DFT results

When HfN<sub>4</sub>VZr<sub>2</sub> [C2, monoclinic] is calculated with MACE-MPA-0 (machine-learned potential), the atomic volume is 11.4 Å3/atom. We ran DFT (r2SCAN) on Mg<sub>2</sub>Na<sub>2</sub>O<sub>12</sub>S<sub>3</sub> [C2/c, monoclinic] and found that its E<sub>hull</sub> is 0.0 meV/atom, its cohesive energy per atom is 4.63 eV atom⁻¹ and its crystal density is 2.68 g/cc.